DFT results

| Compound | Symmetry | Method | Result |
|---|---|---|---|
| S10As8O12(11-1) surface | Cm | r2SCAN+rVV10 | surface energy 0.1 J/m2 |
| Pt3Y2Ca | P4/mmm | PBEsol | density of states within about 0.2 eV of the Fermi level 0.461 states/eV per atom |